First-principles data

Compound  Symmetry  Theory  Energy of formation [eV per atom]
orthorhombic K₂ZnS₂  #72  HSEsol  -1.20
tetragonal ZrNbNi₄Si₄  #123  r2SCAN  -0.71
NiCo2O6  C2/m  r2SCAN+U  -0.78
tetragonal K₃ZnH₅  #140  r2SCAN+rVV10  -0.33
hexagonal NaInPb₆  #187  r2SCAN  -0.06
cubic Fe₂CoPd  #225  PBE  0.09
rhombohedral CdSnS₂  #160  PBEsol  -0.37
orthorhombic CaPdHg₂In₂  #51  r2SCAN  -0.42